DFT results

| compound | symmetry | case | theory | remark | defect formation enthalpy ΔHf [eV] |
|---|---|---|---|---|---|
| Zr6Ti12O | R-3m | neutral Zr vacancy, 38-atom cell, from the pure elements | DFT (PBEsol) | - | 2.30 |
| VCo₇ | Fm-3m | neutral vanadium on the cobalt site (next to 12 Co), 32-atom cell, Co-rich | DFT (PBEsol) | doubtful | -0.99 |